Calculations on ordered CaSe0.25Te0.75 [#160] with HSE (remark: without LO-TO splitting) yield a highest optical phonon frequency at Γ of 234 1/cm. Calculations on Na3RuO4 [#12] (600 K) with r²SCAN yield a third-order force as a percentage of the second-order force for classical thermal displacements of 26, a percentage contribution of four-phonon processes to the scattering of heat-carrying phonons of 26 and a percentage contribution of tunneling to thermal conductivity of 49. Experiment gives LiZnN (F-43m) a density of 4.61 g/cm³ (antifluorite type). Calculations on LiZnN [F-43m] with r²SCAN yield an energy above the convex hull of 0.0 meV per atom, a cohesion energy of 3.00 eV atom⁻¹ and a density of 4.98 g cm⁻³. Calculations on Sn4Cd2SeTe5 [P3m1] with GGA-PBEsol yield an elastic stiffness coefficient c33 of 65.73 GPa, an elastic stiffness coefficient c44 of 25.63 GPa, an isotropic Poisson ratio (VRH) of 0.323, an aggregate compressional wave velocity VP of 3.402 km s⁻¹, a speed of sound (shear waves, polycrystal) of 1.739 km s⁻¹ and a Debye temperature ΘD from the average sound velocity of 189.1 K. Calculations on ordered Mg0.75Zn0.25Rh [#166] with r²SCAN yield a C11 of 246 GPa, a C12 of 96.8 GPa, a C13 of 84.2 GPa, a C33 of 259 GPa, a C44 of 61.6 GPa and a C14 of -16.8 GPa. With r²SCAN, we obtain for CuAl2S3I [#8] (uniaxial strain ε = +1.5% along [100]) an energy difference ΔE with respect to the unstrained lattice of 1.274 meV per atom and a longitudinal stress in uniaxial tension (+) or compression (−) of 1.215 GPa. With HSE, we obtain for Gd3S2F4 [#139] (uniaxial strain ε = +3% along [001]) a calculated band gap of 0.00 eV. Calculations on Sc2C [P63/mmc] with r²SCAN yield a logarithmic derivative of the magnetic moment with respect to volume of 4.53 and a B of 70.9 GPa.